Within DFT-r2SCAN, WTa<sub>3</sub>N<sub>4</sub> [P-6m2, no. 187] is found to have a unit cell volume of 84.85 Å³, a number of formula units Z of 1 and a volume per atom of 10.61 Å³.
Within PET-MAD-S 1.6 (machine-learned potential), NbZrCN [P4/mmm, no. 123] is found to have a unit cell volume (Z = 1) of 47.05 Å³ and a volume per atom of 11.76 Å³.
Within AM05, La<sub>2</sub>CCl [R-3m, no. 166] is found to have a unit cell volume (hexagonal axes, 12 atoms) of 274.3 Å³.
Within SCAN+rVV10, Mo4GaC2P [P-6m2] is found to have a unit cell volume of 103.1 Å³ and a number of formula units Z of 1.
Within r²SCAN+rVV10, Zn<sub>2</sub>MgSe<sub>3</sub> [Cc, no. 9] is found to have a unit cell volume of 566.6 Å³ and a number of atoms in the cell of 24.
Within DFT-PBE, ordered Ge<sub>0.5</sub>Si<sub>0.5</sub>O<sub>2</sub> [P-42<sub>1</sub>m, no. 113] is found to have a unit cell volume of 106.4 Å³ and a number of atoms in the cell of 12.
Cu5Al [P-62m] was studied in r²SCAN+D4, where its unit cell volume (6 atoms) equals 70.12 Å³.
Within r²SCAN+rVV10, MgSiO2(CO3) [P1] is found to have a unit cell volume of 183.4 Å³, a number of atoms in the cell of 16 and a volume per atom of 11.46 Å³.
Sn<sub>6</sub>Cr<sub>2</sub>Mo [C222, no. 21] was studied in SevenNet-l3i5 (machine-learned potential), where its unit cell volume equals 371.5 Å³ and its number of formula units Z equals 2.
V<sub>2</sub>Ca<sub>3</sub>O<sub>8</sub> [C2/m, no. 12] was studied in PET-OMat-S (machine-learned potential), where its unit cell volume equals 356.2 Å³ and its number of formula units Z equals 2.
Within DFT-r2SCAN, NiBaSi<sub>2</sub> [Cmcm, no. 63] is found to have a unit cell volume (Z = 4) of 326.7 Å³.
Within DFT-r2SCAN, PtCu2 [I4/mmm] is found to have a unit cell volume of 76.81 Å³ and a number of formula units Z of 2.